[DFT (r2SCAN)] YNbPt6 [P4/mmm]: volume = 16 Å³ per atom
[DFT (PBEsol)] MgSnO3 [No. 74]: static dielectric constant = 22 [expt.: MgSnO3 (phase not stated): static permittivity = 33 (ceramic, 293 K, at 1 MHz)]
[DFT (r2SCAN)] Y3HfAs4 [No. 65]: absorption of a small sphere in water (400 to 700 nm) = 11 μm²/μm³, absorption of a small sphere in water (700 to 1350 nm) = 8.5 μm²/μm³
[DFT (PBEsol)] Rh3CoNi3Al7 [No. 1], neutral Ni on the Al site (site 4 of 7), 28-atom cell: density of states within about 0.4 eV of the Fermi level = 0.547 states/eV per atom
[r²SCAN+U] CuF2 [Cmmm]: mean Bader basin volume (Cu) = 9.1 Å³, mean Bader basin volume (F) = 13.1 Å³
[DFT (PBEsol)] Sr2NiF6 [No. 64] (remark: doubtful): mean electron effective mass = 7.67 electron masses
[r²SCAN+U] Fe2(OH)3Cl [No. 12] (remark: has imaginary modes): most imaginary phonon frequency = -85 cm-1, highest phonon frequency = 3747 cm-1, highest longitudinal phonon frequency at gamma = 3747 cm-1
[r²SCAN+rVV10] C3H5LiO2 [No. 14]: mean phonon frequency (Li) = 435 cm-1, mean phonon frequency (H) = 1634 cm-1, mean phonon frequency (C) = 830 cm-1, mean phonon frequency (O) = 497 cm-1
[MS2] ScNi4Zn [No. 216] (remark: doubtful: it includes the strain energy of another functional's geometry): formation energy = -0.4 eV per atom
[DFT (r2SCAN)] W3BeB3 [No. 63], (114) face: surface energy = 2.7 J/m²
[r²SCAN+rVV10] AgAuSe [No. 4]: states at the Fermi level = 0.016 per eV per atom
[DFT (r2SCAN)] Y3Cu6Sn5 [No. 71]: mean interband ε2 from 800 to 2500 nm = 33